Computed values

Y3MgFe [C2/m] by r²SCAN (remark: With all its spins parallel, the crystal lies 24 meV per spin above this order in r2SCAN, which is far more than in the model. So its spins don't follow the model, and none of these values can be relied on) => mean spins within spheres (Fe) 2.49 μB